formula  symmetry  method  remark  result
ordered Sn0.375Si0.125Ge0.5  Amm2, #38  AM05  -  volume of the conventional unit cell 433.4 Å³; number of atoms in the cell 16; volume per atom 27.09 Å³
MoPd2  I4/mmm  SevenNet-l3i5 (machine-learned potential)  -  unit-cell volume 92.36 Å³; number of formula units Z 2
Nb2V2CN3  Cm  PET-MAD-S 1.6 (machine-learned potential)  -  cell volume V 159.3 Å³; number of formula units Z 2; volume per atom 9.958 Å³
GaInSe3  C2/m, #12  PBEsol  -  conventional cell volume (20 atoms) 487.6 Å³
Li2SiN2  Ibam  r2SCAN  -  unit cell volume 191.2 Å³; number of formula units Z 4; volume per atom 9.560 Å³
Y2Ag5Al5  Pmmm  r2SCAN  -  conventional cell volume (Z = 1) 225.7 Å³
Ni4Fe3V  Cmmm, #65  r2SCAN+rVV10  -  cell volume (16 atoms) 178.2 Å³
gallium nitride (GaN)  -  PBEsol  -  unit cell volume 45.44 Å³; number of formula units Z 2
Al5Zr8N4  P63/m, #176  r2SCAN  -  unit cell volume (Z = 2) 540.3 Å³
In2PBi  R3m, #160  PET-MAD-S 1.6 (machine-learned potential)  -  cell volume (hexagonal axes) 379.4 Å³; number of atoms in the cell 12
Nb4C2SnS  P-6m2, #187  PBEsol  -  volume of the unit cell (8 atoms) 115.8 Å³
Ca16Sn15SiO48  P-1  PBEsol  -  conventional cell volume 972.8 Å³; number of atoms in the cell 80
orthorhombic perovskite lanthanum gallate  -  r2SCAN  -  cell volume 236.4 Å³; number of formula units Z 4
SbFeO3  Pm, #6  TM  not the ground state  unit-cell volume (Z = 1) 65.90 Å³; volume per atom 13.18 Å³
NaLiSi4N6  Cm  PBEsol  -  volume of the unit cell 245.8 Å³; number of formula units Z 2
KNiH3  P63/mmc  r2SCAN  -  volume of the unit cell (10 atoms) 125.0 Å³
ordered Cd0.5Zn0.5O  R3m, #160  LDA  -  unit-cell volume (hexagonal axes) 161.9 Å³; number of atoms in the cell 12; volume per atom 13.50 Å³
alpha-MgH2  P42/mnm  PBEsol  -  unit-cell volume 60.12 Å³; number of atoms in the cell 6
Zn9Ir15Co8  P3m1, #156  r2SCAN  -  cell volume (Z = 1) 426.6 Å³
ordered Ba0.5Sr0.5HfPt2Bi2  R3m, #160  PET-MAD-S 1.6 (machine-learned potential)  -  unit cell volume (hexagonal axes, 36 atoms) 971.0 Å³; volume per atom 26.97 Å³
Ba2YTaO6  I4/m  r2SCAN0  -  unit cell volume 297.8 Å³; number of atoms in the cell 20
WAs2  C2/m  PET-MAD-S 1.6 (machine-learned potential)  -  unit cell volume 205.7 Å³; number of atoms in the cell 12; volume per atom 17.14 Å³
cubic perovskite barium zirconate  -  AM05  -  unit-cell volume (5 atoms) 73.88 Å³; volume per atom 14.78 Å³
MgIn2  C2/m  PET-OMat-S (machine-learned potential)  doubtful: it relaxed to a cell whose proportions differ from the given one's by over 8%  volume of the unit cell 150.7 Å³; number of formula units Z 2
Cs2TaNbO6  P4/mmm  AM05  -  unit cell volume (10 atoms) 137.7 Å³
InGa2N3  I-4m2  GFN1-xTB (tight binding)  -  cell volume 170.2 Å³; number of formula units Z 2
TaC2  P6/mmm  LDA  -  volume of the unit cell 26.25 Å³; number of formula units Z 1
silicon carbide (SiC)  Imm2, #44  PET-MAD-S 1.6 (machine-learned potential)  -  unit cell volume (12 atoms) 128.7 Å³
CsSnBr3  I4/mcm  r2SCAN+rVV10  -  conventional cell volume (20 atoms) 760.8 Å³
IrCa4O6  R-3c, #167  PBE0  -  unit-cell volume (hexagonal axes, Z = 6) 842.2 Å³
Co10TiTa  Pmmm, #47  SevenNet-0 (machine-learned potential)  -  unit cell volume (12 atoms) 137.9 Å³
magnesium gallate (MgGa2O4)  R3m, #160  SCAN+rVV10  -  cell volume (hexagonal axes, 42 atoms) 427.5 Å³